Compound; Symmetry; System; Functional; Result
As2K4Zn; R-3m; -; r2SCAN+rVV10; "conduction-band effective mass parallel to the ab plane 0.29 m_e; me*[001] 0.24 m_e"
antifluorite Na2Se; Fm-3m; -; r2SCAN and r2SCAN+rVV10; ε(0) 6.3
Ag6Sn6Y; Immm; -; r2SCAN meta-GGA; "mean Bader charge on yttrium atoms 1.58 e; mean Bader charge on silver atoms -0.20 e; mean Bader charge on tin atoms -0.06 e"
Ca2LaBiO6; P21/c; -; r2SCAN meta-GGA; "effective mass of electrons at an angle of 7° to the normal of the ab plane 0.80 m_e; effective electron mass in the b direction 0.83 m_e; electron mass 7° off the a-axis 1.1 m_e"
As3Ga5In2P4; Cm; substitutional Zn on the Ga site (site 2 of 5), 1 in 10; r2SCAN meta-GGA; "computed largest energy gap near the Fermi level 1.095 eV; computed ε(lowest unoccupied) − ε(highest occupied) 0.000 eV"
Se3Y4; R-3m; -; r2SCAN+rVV10; "bare conduction-electron plasma energy Ep 2.36 eV; minimum principal-axis bare plasma energy ħω_p,min 1.82 eV; lowest plasmon energy 15.67 eV; plasmonic quality factor −ε1/ε2 at 633 nm 1.1; solar absorptivity of the opaque material 39 %; visible light transmittance of a 10 nm film 59 %"
Al3P2Sb; I-4m2; elements: metals; r2SCAN+rVV10; formation energy E_f of the most favorable swap defect between two different elements 3.47 eV
Cl2Cu2O6SrTe2; P21; -; r2SCAN meta-GGA; "√⟨u²⟩ per Cartesian component for Sr at 0 K 0.044 Å; √⟨u²⟩ per Cartesian component for Cu at 0 K 0.045 Å; √⟨u²⟩ per Cartesian component for Te at 0 K 0.035 Å; √⟨u²⟩ per Cartesian component for Cl at 0 K 0.062 Å; √⟨u²⟩ per Cartesian component for O at 0 K 0.061 Å"